Simulation summary

Co4Ir4Nb3Ti (Imm2, No. 44) was studied in SevenNet-0 (machine-learned potential), where its unit cell volume (Z = 2) equals 336.1 Å³.
CuHfRhZn (I-4m2, No. 119) was studied in SCAN, where its volume of the conventional unit cell equals 116.1 Å³, its number of atoms in the cell equals 8 and its volume per atom equals 14.51 Å³.
SnSiO4 (R-3m) was studied in rigid-ion Morse (force field), where its unit-cell volume (hexagonal axes) equals 810.8 Å³, its number of formula units Z equals 6 and its volume per atom equals 22.52 Å³.
Within DFT-PBEsol, diamond cubic Si (Fd-3m) is found to have a unit cell volume of 160.3 Å³, a number of atoms in the cell of 8 and a volume per atom of 20.04 Å³.
Within PBEsol+D3(BJ), AlKSTe (I212121, No. 24) (remark: doubtful: it relaxed to a cell whose proportions differ from the given one's by over 8%) is found to have a volume of the conventional unit cell of 457.8 Å³ and a number of formula units Z of 4.
Within SevenNet-l3i5 (machine-learned potential), dipotassium hexachlororuthenate (P-3m1, No. 164) (remark: doubtful: it relaxed to a cell whose proportions differ from the given one's by over 8%) is found to have a cell volume of 268.2 Å³, a number of atoms in the cell of 9 and a volume per atom of 29.80 Å³.
BiS2 (C2/m) was studied in HSE06+D3, where its unit-cell volume equals 330.9 Å³, its number of atoms in the cell equals 12 and its volume per atom equals 27.58 Å³.
stishovite (silicon(IV) oxide) (P42/mnm, No. 136) was studied in MACE-MPA-0 (machine-learned potential), where its unit cell volume (Z = 2) equals 48.73 Å³ and its volume per atom equals 8.122 Å³.
Zn2Sn3O8 (C2/m) was studied in DFT-HSE06, where its unit-cell volume (Z = 2) equals 322.5 Å³.
Within DFT-r2SCAN, C3HfTa2V (Cm, No. 8) is found to have a volume of the conventional unit cell (Z = 2) of 172.1 Å³.
C4NbTa5 (C2/m, No. 12) was studied in DFT-r2SCAN, where its unit cell volume (20 atoms) equals 257.4 Å³.
Within DFT-r2SCAN, Rh5Zn2GaB2 (P4/mbm) is found to have a unit cell volume (20 atoms) of 246.6 Å³ and a volume per atom of 12.33 Å³.
Within rev-vdW-DF2, C2GaInY6 (Fm-3m, No. 225) is found to have a cell volume V of 927.7 Å³ and a number of atoms in the cell of 40.
Within PET-MAD-S 1.6 (machine-learned potential), orthorhombic IrV is found to have a cell volume of 108.8 Å³ and a number of atoms in the cell of 8.
C10H10Br2N2Pd (C2/m, No. 12) was studied in rVV10, where its unit cell volume (Z = 2) equals 590.6 Å³.
F6NaNiTl2 (I4/mmm, No. 139) was studied in SevenNet-0 (machine-learned potential) (remark: doubtful), where its unit cell volume equals 292.6 Å³ and its number of formula units Z equals 2.
Cd3HgTe4 (Pm, No. 6) was studied in optB88-vdW, where its cell volume V equals 296.3 Å³ and its number of formula units Z equals 1.
cubic perovskite rubidium calcium tribromide was studied in PBE+D3(BJ), where its unit-cell volume equals 179.7 Å³ and its number of atoms in the cell equals 5.
Within DFT-r2SCAN, Ge2HgS2Te (P-3m1, No. 164) is found to have a unit cell volume (6 atoms) of 133.9 Å³.
AgCu2Ir (Pmm2, No. 25) was studied in PET-OMat-S (machine-learned potential), where its volume of the conventional unit cell (Z = 1) equals 56.92 Å³.
GaNVZr2 (Cmc21, No. 36) was studied in DFT-PBEsol, where its unit cell volume (20 atoms) equals 299.2 Å³.
Sn2GeSi (P-4m2) was studied in DFT-PBEsol, where its cell volume V equals 110.8 Å³ and its number of formula units Z equals 1.
Within DFT-r2SCAN, Ir2K3NaO9 (P63/mmc, No. 194) is found to have a cell volume V of 442.5 Å³ and a number of atoms in the cell of 30.
Within DFT-r2SCAN, AlPPd5 (P4/mmm, No. 123) is found to have a volume of the unit cell of 102.6 Å³ and a number of atoms in the cell of 7.